compound & space group & functional & computed spin-resolved band gap (one channel) [eV] \\
\hline
Mo₁₀Tl₃O₃₀ & C2/m & HSE06 & 0.49 \\